Within r2SCAN+rVV10, tetragonal AgCu₂PO₄ (P-42c) is found to have a total spin moment of 0.00 μB per formula unit.